[r2SCAN+D3(BJ)-ATM] rubidium tin trichloride [P2_1/m], (100) slab, 5.5 Å film: surface energy σ = 0.17 J m⁻²